According to r2SCAN+rVV10, 1L-antimonene in contact with Ir (110) (remark: the sheet didn't stay whole) has a unrelaxed work of separation of 3.653 J/m², a spacing of 1.984 Å and a work function of the contact of 4.926 eV.